Computed values

At the hybrid DFT (HSE06) level, Ba2WN3 (space group P-1) shows a calculated minimum direct band gap of 1.32 eV, a calculated band gap in the presence of spin-orbit coupling of 1.29 eV and a calculated lowest direct energy gap with spin–orbit effects of 1.33 eV.